Calculated properties

We ran B1WC on rhombohedral cadmium manganese tin oxide (CdMn2SnO6) (#146) and found that its total spin moment per formula unit is 8.0 μB. We ran r2SCAN on η-carbide-type Co3Mo3N and found that its total spin moment is 6.04 μB per formula unit.